DFT results

According to Stillinger-Weber (force field), Hg4SSe2Te (space group P-4m2) has a bulk modulus of 51 GPa. At the r²SCAN level, Mn₂Pd₆Au (space group #69) shows a bulk modulus of 160 GPa. At the r2SCAN+U level, rutile-type iron dioxide shows a bulk modulus of 148 GPa. According to r²SCAN, InAl₃Sb₄ (space group #215) has a bulk modulus of 53 GPa. At the r²SCAN level, ScNi6In6 (space group P6/mmm) shows a bulk modulus of 123 GPa. At the r²SCAN level, MgTiIr₂ (space group #225) shows a bulk modulus of 215 GPa. At the r²SCAN level, Pd6Pt2Sn (space group C2/m) shows a bulk modulus of 194 GPa. At the r2SCAN+rVV10 level, GaAlTe₃ (space group #9) shows a bulk modulus of 31 GPa.